Calculated properties

Compound; Symmetry; Functional; Remark; Result
orthorhombic V₂FeGa; Ama2, orthorhombic; PET-OMat-S (machine-learned potential); -; "cell volume V 203.1 Å³; number of formula units Z 4"
hexagonal Hf₄AgC₂S; P6̄m2, hexagonal; MACE-MPA-0 (machine-learned potential); -; "volume of the unit cell 127.8 Å³; number of formula units Z 1"
cubic HoPt₂; Fd3̄m, cubic; revPBE; -; "cell volume V 458.2 Å³; number of atoms in the cell 24"
rhombohedral Co₄GeSi₃; R3, rhombohedral; PET-OMat-S (machine-learned potential); -; "volume of the conventional unit cell (hexagonal axes) 270.2 Å³; number of formula units Z 3"
Ba2Pb; Pnma; DFT-r2SCAN; -; "unit cell volume 544.2 Å³; number of formula units Z 4"
hexagonal Hf₅SnC₆; P6̄2m, hexagonal; DFT-PBE; -; volume of the conventional unit cell (Z = 1) 180.0 Å³
orthorhombic InAl₂PAs₂; Imm2, orthorhombic; GFN1-xTB (tight binding); -; conventional cell volume (Z = 2) 274.2 Å³
tetragonal Pt₂Ag₃; I4/mmm, tetragonal; EAM (force field); -; "cell volume 156.7 Å³; number of formula units Z 2; volume per atom 15.67 Å³"
cubic CaCdAl₄; F4̄3m, cubic; DFT-r2SCAN; -; "conventional cell volume 487.1 Å³; number of atoms in the cell 24"
monoclinic AgCdI₃; C2/m, monoclinic; HSE06+D3(BJ); -; conventional cell volume (Z = 4) 664.7 Å³
monoclinic RbK₂CuF₆; P2₁/c, monoclinic; DFT-r2SCAN; -; "cell volume 337.2 Å³; number of atoms in the cell 20; volume per atom 16.86 Å³"
orthorhombic ordered In₁.₅Al₀.₅BSb₃; C222, orthorhombic; DFT-r2SCAN; -; "volume of the unit cell 668.1 Å³; number of atoms in the cell 24; volume per atom 27.84 Å³"
β-Nb₂C; -; DFT-r2SCAN; -; "volume of the conventional unit cell 126.5 Å³; number of formula units Z 3; volume per atom 14.05 Å³"
RbBeVS4; I-4; DFT-r2SCAN; -; "cell volume 346.4 Å³; number of atoms in the cell 14; volume per atom 24.74 Å³"
rhombohedral AuVC₂O₆; R3̄, rhombohedral; MACE-MPA-0 (machine-learned potential); doubtful: it relaxed to a cell whose proportions differ from the given one's by over 8%; unit-cell volume (hexagonal axes, Z = 3) 352.3 Å³
L12 CuNi₃; -; SevenNet-0 (machine-learned potential); -; "unit-cell volume (Z = 1) 43.95 Å³; volume per atom 10.99 Å³"
monoclinic MoVC; P2₁/m, monoclinic; PET-OMat-S (machine-learned potential); -; "unit cell volume 70.85 Å³; number of formula units Z 2; volume per atom 11.81 Å³"
cubic La₂TiVS₆; Fm3̄m, cubic; DFT-PBEsol; -; "unit cell volume 785.1 Å³; number of formula units Z 4"
rhombohedral Sb; R-3m; MS2; -; "conventional cell volume (hexagonal axes) 176.7 Å³; number of atoms in the cell 6; volume per atom 29.45 Å³"
orthorhombic PrInO₃; Pnma, orthorhombic; DFT-HSE06; -; unit-cell volume (20 atoms) 276.0 Å³
ZnCdSeTe; Pmm2; PET-OMat-S (machine-learned potential); -; "volume of the unit cell 118.7 Å³; number of formula units Z 1"
rhombohedral LiAlSe₂; R3̄m, rhombohedral; optB88-vdW; -; cell volume (hexagonal axes, 12 atoms) 230.4 Å³
hexagonal TaSi₂; -; PBE+D3; -; "volume of the conventional unit cell 127.6 Å³; number of formula units Z 3"
cubic NaPb₇S₈; Fm3̄m, cubic; DFT-PBEsol; -; "unit cell volume (Z = 4) 1591 Å³; volume per atom 24.86 Å³"
triclinic As₂SO; P1̄, triclinic; DFT (LDA); -; "volume of the conventional unit cell (8 atoms) 143.9 Å³; volume per atom 17.98 Å³"
orthorhombic Ta₃GaC; Cmcm, orthorhombic; DFT-PBEsol; -; unit cell volume (Z = 4) 287.8 Å³
LaScTe2; R3m; r2SCAN+rVV10; -; cell volume V (hexagonal axes, 12 atoms) 351.6 Å³
BaSn2As2; P42mc; r2SCAN+rVV10; -; "unit cell volume 628.6 Å³; number of formula units Z 4; volume per atom 31.43 Å³"
orthorhombic Ti₃ZnB₄; Pmmm, orthorhombic; DFT-PBEsol; -; "unit cell volume (Z = 1) 79.49 Å³; volume per atom 9.937 Å³"
tetragonal NbNi₅I₂; I4/mmm, tetragonal; r2SCAN+rVV10; -; "conventional cell volume 276.8 Å³; number of atoms in the cell 16"
trigonal Ba₃ZnRu₂O₉; P3̄m1, trigonal; DFT-r2SCAN; -; "volume of the unit cell (15 atoms) 196.2 Å³; volume per atom 13.08 Å³"
monoclinic InGaAl₂P₄; Pm, monoclinic; DFT-PBEsol; -; "conventional cell volume 343.7 Å³; number of formula units Z 2"